Calculated properties

Within TPSS, ZnPbTe2 (zinc lead telluride) (#115) (remark: doubtful: the cell and its end members may not have kept one structure) is found to have a formation energy referenced to the F-43m phases of ZnTe and PbTe of 67.88 meV atom⁻¹.